DFT results

bismuth orthoborate in P2₁/c, Be substitutional on B | r2SCAN with HSE06 band edges (remark: further charges may be stable) | unpaired-spin count for q = 0 1 | unpaired-spin count for q = -1 0.00
ordered Hf₀.₇₅Ti₀.₂₅O₂ in I4̄2m, Ti on the Hf site, Wyck. 4d, x/a = 0, y/b = 0.5, z/c = 0.25 | r2SCAN with HSE06 band edges (remark: further charges may be stable) | unpaired-spin count for q = +3 1 | unpaired-spin count for q = +2 0.00 | unpaired-spin count for q = 0 0.00 | unpaired-spin count for q = -1 1
LaSeF in P63/mmc, interstitial La | r2SCAN with HSE06 band edges (remark: further charges may be stable) | unpaired-spin count for q = +3 0.00 | unpaired-spin count for q = +2 1
alpha-magnesium pyrovanadate, Si substitutional on vanadium, Wyck. 4e, frac. coords [0.19, 0.02, 0.81] | r2SCAN with HSE06 band edges (remark: further charges may be stable) | unpaired-spin count for q = 0 1 | unpaired-spin count for q = -1 0.00
SrTiSiO₅ in C2/c, Al substitutional on Ti | r2SCAN with HSE06 band edges | unpaired-spin count for q = +1 0.00 | unpaired-spin count for q = 0 1 | unpaired-spin count for q = -1 0.00
gamma-silicon nitride, missing Si atom, on the 16d position, fractional coordinates 0.5, 0.5, 0.5 | r2SCAN with HSE06 band edges | unpaired-spin count for q = -2 2 | unpaired-spin count for q = -3 1 | unpaired-spin count for q = -4 0.00
C₁₇H₁₀AgF₅N₄O₂ in P1̄, missing N atom, Wyckoff site 2i, x = 0.32, y = 0.88, z = 0.52 | r2SCAN+rVV10 with HSE06 band edges | unpaired-spin count for q = 0 1 | unpaired-spin count for q = -1 0.00
cesium hexafluorozirconate in P3̄m1, Sr substitutional on Cs | r2SCAN with HSE06 band edges (remark: further charges may be stable) | unpaired-spin count for q = +1 0.00 | unpaired-spin count for q = 0 1
zirconium germanate in I4₁/a, N substitutional on O | r2SCAN with HSE06 band edges | unpaired-spin count for q = +1 2 | unpaired-spin count for q = 0 1 | unpaired-spin count for q = -1 0.00
AgBiF₄ in P4/mmm, S substitutional on F | r2SCAN with HSE06 band edges | unpaired-spin count for q = 0 1 | unpaired-spin count for q = -1 0.00
RuAsSe in P2₁, Br substitutional on Se, Wyckoff position 2a (0.35, 0.88, 0.88) | r2SCAN with HSE06 band edges (remark: further charges may be stable) | unpaired-spin count for q = +1 0.00 | unpaired-spin count for q = 0 1
MgGa₂Se₂S₂ in R3̄m, F substitutional on Se | r2SCAN+rVV10 with HSE06 band edges | unpaired-spin count for q = +1 0.00 | unpaired-spin count for q = 0 1 | unpaired-spin count for q = -1 0.00